DFT results

Ag3C [P6322]
functional: PET-OMat-S (machine-learned potential)
unit cell volume: 125.7 Å³
number of atoms in the cell: 8

CrCo₃Ga₈ [No. 123]
functional: r²SCAN
unit cell volume: 175.0 Å³
number of atoms in the cell: 12

Gd₂RhAg [No. 123]
functional: r²SCAN
unit cell volume: 89.64 Å³
number of atoms in the cell: 4

CoNbSe₄ [No. 31]
functional: r2SCAN+rVV10
unit cell volume (24 atoms): 497.0 Å³
volume per atom: 20.71 Å³

InSbSTe₂ [No. 160]
functional: LDA
unit cell volume (hexagonal axes, 15 atoms): 410.1 Å³

LaIrSi₃ [No. 107]
functional: r2SCAN+SOC
unit cell volume: 181.2 Å³
number of formula units Z: 2

Li₄Re₅N₁₀ [No. 8]
functional: r²SCAN
unit cell volume: 370.5 Å³
number of atoms in the cell: 38

Ca₃BAsO₃ [No. 194]
functional: MACE-MPA-0 (machine-learned potential)
unit cell volume: 269.4 Å³
number of atoms in the cell: 16
volume per atom: 16.84 Å³